Simulation summary

Formula & Space group & System & Functional & Result \\
\hline
Zr3C2Bi2 & R-3m, no. 166 & - & r²SCAN+rVV10 & solar absorptivity of a planar surface 43 %; plasmonic FOM (−Re ε/Im ε) at 633 nm 0.02; optical reflectance for 633 nm light 54 % \\
AlMgB4 & P6/mmm, no. 191 & - & r2SCAN & solar absorptivity of a planar surface 40 %; plasmonic FOM (−Re ε/Im ε) at 555 nm 0.00; optical reflectance for 555 nm light 43 %; T_vis (daylight, 10 nm thick film) 49 %; reflectivity difference ΔR between polarisations at λ = 555 nm 33 points; median-to-maximum ratio of the plasma frequencies along the three principal axes 1 \\
PtMgGe & F-43m, no. 216 & - & r2SCAN & solar absorptivity of a planar surface 25 %; plasmonic FOM (−Re ε/Im ε) at 633 nm 2.56; optical reflectance for 633 nm light 83 %; T_vis (daylight, 10 nm thick film) 58 % \\
Li8AlN & P3m1 & wavelength: 800, thickness: 10 & r2SCAN & solar absorptivity of a planar surface 10 %; T_vis (daylight, 10 nm thick film) 75 %; reflectivity difference ΔR between polarisations at λ = 800 nm 10 points \\